With r2SCAN, we obtain for Co2FeHf [R-3m, rhombohedral] a field gradient Vzz (Co) of 5.15 ×10²¹ V/m², a field gradient's asymmetry (Co) of 0.66, a quadrupole coupling size (Co) of 52.3 MHz and a highest NQR line (Co) of 10.7 MHz.
With r2SCAN, we obtain for Cd2PdCa [Pnma, orthorhombic] a field gradient Vzz (Ca) of 2.79 ×10²¹ V/m², a field gradient's asymmetry (Ca) of 0.80, a quadrupole coupling size (Ca) of 2.76 MHz, a highest NQR line (Ca) of 0.550 MHz, a field gradient Vzz (Pd) of 8.47 ×10²¹ V/m² and a field gradient's asymmetry (Pd) of 0.29.
With r2SCAN, we obtain for ZnCrHf2 [P4/mmm, tetragonal] a field gradient Vzz (Hf) of 0.80 ×10²¹ V/m², a field gradient's asymmetry (Hf) of 0.00, a quadrupole coupling size (Hf) of 65.3 MHz, a highest NQR line (Hf) of 14.0 MHz, a field gradient Vzz (Cr) of 1.29 ×10²¹ V/m² and a field gradient's asymmetry (Cr) of 0.00.
Calculations on InPtTm [P-62m, hexagonal] with r2SCAN yield a field gradient Vzz (In) of 4.70 ×10²¹ V/m², a field gradient's asymmetry (In) of 0.71, a quadrupole coupling size (In) of 87.7 MHz and a highest NQR line (In) of 14.0 MHz.